CuYBaS₂Te (Cmcm, no. 63), on the lattice of BaLaCuS2Te by SCAN0 => calculated band-gap energy 2.32 eV
SnAu₁₁Ba (C2/m, no. 12) by r2SCAN => Sn 5p electron count per atom (filled states) 3.0, centre of gravity of the occupied Sn 5p states with respect to the Fermi energy -4.09 eV